We ran r2SCAN+rVV10 on tetragonal TlInTe₂ and found that its elastic constant C11 is 41.0 GPa, its elastic constant C12 is 17.7 GPa, its elastic constant C13 is 16.1 GPa, its elastic constant C33 is 65.3 GPa, its elastic constant C44 is 16.4 GPa and its elastic constant C66 is 15.2 GPa. We ran r2SCAN on Sc4SnSbN (space group Cmcm) and found that its elastic constant C11 is 187 GPa, its elastic constant C12 is 45.9 GPa, its elastic constant C13 is 42.2 GPa, its elastic constant C22 is 183 GPa, its elastic constant C23 is 46.0 GPa and its elastic constant C33 is 186 GPa. We ran r2SCAN on Ca₂B₂O₅ (space group P2₁/c) and found that its elastic constant C44 is 38.8 GPa, its elastic constant C55 is 40.2 GPa, its elastic constant C66 is 41.9 GPa, its elastic constant C15 is -8.6 GPa, its elastic constant C25 is -16.5 GPa and its elastic constant C35 is -38.0 GPa. We ran r2SCAN on Ti2MoC3 (space group Pnma) and found that its elastic constant C11 is 550 GPa, its elastic constant C12 is 139 GPa, its elastic constant C13 is 157 GPa, its elastic constant C22 is 622 GPa, its elastic constant C23 is 133 GPa and its elastic constant C33 is 541 GPa.